Calculated properties

Formula	Space group	Theory	Effective mass of electrons [m0]
W3TeO12	P1	r²SCAN	0.65